We ran r2SCAN on the (100) face of LaAuAgGe2 (I-4m2, No. 119) (8.7 Å thick film) and found that its WF is 3.73 eV. When the (130) face of Mg2Au3Al (Cmmm, No. 65) (top layer half a layer of Mg2Al, then Au) is calculated with r2SCAN, the WF is 3.69 eV. When the (001) face of Y4CON2 (I4/mmm, No. 139) (top layer Y2CO, then Y2N2) is calculated with r2SCAN, the WF is 2.86 eV. We ran r2SCAN on the (211) surface of Co2TaAl (Fm-3m) and found that its WF is 4.07 eV. When the (021) face of Sc3Ni2Zn3 (Cmcm, No. 63) (non-spin-polarized) is calculated with r2SCAN, the WF is 3.65 eV. When the (101) face of Nb5VW4 (P4/mmm, No. 123) (9.4 Å thick film) is calculated with HISS, the WF is 3.83 eV. We ran vdW-DF2 on the (010) face of CrCo5 (Cm, No. 8) (4.9 Å thick film) and found that its WF is 4.88 eV. We ran PBEsol on the (010) surface of La5ThAlGe5 (P21/m) and found that its WF is 2.85 eV. When the (111) face of Zr4Pd2O (Fd-3m, No. 227) (top layer 3 Zr, then ZrO3) is calculated with r2SCAN, the WF is 3.34 eV. We ran r2SCAN on the (10-11) face of hexagonal close-packed nickel (top layer Ni, then Ni) and found that its WF is 4.70 eV. Experiment gives Ni (Fm-3m) a work function of 5.04 eV. We ran r2SCAN+rVV10 on the (110) face of La3Pt3Bi4 (I-43d, No. 220) (top layer half a layer of Bi, then LaPt) and found that its WF is 3.90 eV. We ran WC on a slab model of the (110) surface of ScAuAg (ca. 7 Å thick) and found that its WF is 4.15 eV. We ran r2SCAN on the (10-1) face of MnTiN2 (P2/c, No. 13) and found that its WF is 3.40 eV. We ran r2SCAN on the (100) face of Mg2RhPt (Fm-3m, No. 225) (top layer 2 Mg, then RhPt) and found that its WF is 2.79 eV. When the (112) surface of LaCuAl6 (P4/mmm) is calculated with r2SCAN, the WF is 4.26 eV. When the (011) face of TlBi (P2_1/m, No. 11) is calculated with RPBE, the WF is 3.66 eV. We ran r2SCAN on the (001) face of La2CuAu2 (C2/m, No. 12) and found that its WF is 2.85 eV. When the (001) face of YPt2Ge2 (P4/nmm, No. 129) (top layer Y, then Ge) is calculated with r2SCAN, the WF is 2.51 eV. We ran WC on the (010) face of SrZnSn2 (P2_1/m, No. 11) (11.3 Å thick film) and found that its WF is 3.71 eV. We ran r2SCAN on the (110) face of ZrFe4Si2 (Pnnm, No. 58) (top layer Fe, then Fe and FeSi) and found that its WF is 4.00 eV. We ran r2SCAN on the (100) face of Ca3Zn9Al2 (Immm, No. 71) (top layer Ca3Zn9Al2, then Ca3Zn9Al2) and found that its WF is 3.92 eV. When the (11-20) face of PaTc3B2 (P6/mmm, No. 191) is calculated with r2SCAN, the WF is 3.88 eV. We ran r2SCAN on the (100) surface of ZrNi4Sn (F-43m) (ending in half a plane of Zr over 2 Ni) and found that its WF is 3.82 eV. We ran PBEsol on a S_Se center in a sheet of tantalum diselenide (TaSe2) (1-in-24 replacement) and found that its WF is 5.45 eV.